We ran r2SCAN on K3Pt2O4 (space group Cmcm) and found that its magnetisation is 0.072 T. We ran r2SCAN on GaOF (space group P41212) and found that its hole mass (in the ab plane) is 2.6 m_e and its hole mass (along c) is 11 m_e. We ran r2SCAN on SrTiTeO6 (space group P312) and found that its largest Pockels coefficient is 4.31 pm/V, its largest n3r is 35.7 pm/V and its largest n3r over the permittivity along the field is 2.44 pm/V. We ran HISS on W3Hg (space group Pm-3n) and found that its volume is 16.3 Å³ per atom. We ran r2SCAN on Cu4WO5 (space group C2/m) and found that its volume is 12.9 Å³ per atom. We ran GW (G₀W₀@r²SCAN) on Bi2Te2O7 (space group C2/m) and found that its calculated least direct gap is 4.59 eV, its quasiparticle weight at valence top is 0.77, its quasiparticle weight at conduction bottom is 0.82, its calculated band gap with spin-orbit coupling is 3.91 eV and its calculated least direct gap with spin-orbit coupling is 4.32 eV. We ran r²SCAN+rVV10 with HSE06 band edges on a cubic ZnTe(100)/tetragonal BiOBr(001) heterostructure and found that its valence offset (film less substrate) is 2.82 eV and its conduction offset (film less substrate) is 2.06 eV. We ran r2SCAN on SrY2AgAu2In3 (space group Amm2) (remark: metallic, and in good metals electrons carry most of the heat) and found that its bulk over shear modulus is 2.15, its longitudinal sound speed is 3.70 km/s, its transverse sound speed is 1.98 km/s, its mean sound speed is 2.21 km/s, its Debye temperature is 229 K and its minimum lattice thermal conductivity is 0.51 W/(m K). We ran r²SCAN + spin-orbit coupling on antiperovskite Sm3AlC (remark: The undoped crystal's own electrons and holes change the coefficient by 10 μV/K or more up to 10²⁰ per cm³ at 300 K, up to 10²¹ at 600 K and up to 10²¹ at 900 K, and the second set's often at heavier doping and lower temperature too. Those values hang on the overlap, and on giving electrons and holes the same relaxation time. r2SCAN can close a real gap) and found that its undoped Seebeck coefficient (300 K) is 11 μV/K, its undoped Seebeck coefficient (600 K) is 16 μV/K and its undoped Seebeck coefficient (900 K) is 16 μV/K. We ran r²SCAN+U on CrRuF6 (space group R-3) and found that its field gradient Vzz (Cr) is -0.081 ×10²¹ V/m², its field gradient's asymmetry (Cr) is 0.00, its quadrupole coupling size (Cr) is 0.293 MHz, its highest NQR line (Cr) is 0.146 MHz, its field gradient Vzz (Ru) is 19.7 ×10²¹ V/m² and its field gradient's asymmetry (Ru) is 0.00. When SrAgSi2 (space group Cmcm) is calculated with r2SCAN, the interband ε2 (3 eV) is 12 and the interband ε2 (5 eV) is 7.4. When Rb2CaCeO4 (space group P2/m) is calculated with r2SCAN, the mean Bader basin volume (Rb) is 23.7 Å³, the mean Bader basin volume (Ca) is 12.3 Å³, the mean Bader basin volume (Ce) is 16.3 Å³ and the mean Bader basin volume (O) is 16.4 Å³.